First-principles data

## monoclinic zirconium(IV) oxide in P2₁/c, monoclinic
r2SCAN results
band gap's slope at 300 K (by vibrations at a fixed lattice): -0.44 meV/K
band gap's zero point shift (by vibrations at a fixed lattice): -488 meV
band gap's shift at 300 K (by vibrations at a fixed lattice): -550 meV

## MgHg₂CdS₄ in I4̄2m, tetragonal
r2SCAN results
band gap's slope at 300 K (by thermal expansion): -0.03 meV/K
band gap's zero point shift (by thermal expansion): -12 meV
band gap's shift at 300 K (by thermal expansion): -16 meV

## α-TeO2 in P41212
r2SCAN results
band gap's slope at 300 K (by thermal expansion): -0.03 meV/K
band gap's zero point shift (by thermal expansion): -7 meV
band gap's shift at 300 K (by thermal expansion): -12 meV

## cristobalite-type boron orthophosphate in I4̄, tetragonal
r2SCAN results
band gap's slope at 300 K (by vibrations at a fixed lattice): -0.85 meV/K
band gap's zero point shift (by vibrations at a fixed lattice): -994 meV
band gap's shift at 300 K (by vibrations at a fixed lattice): -1124 meV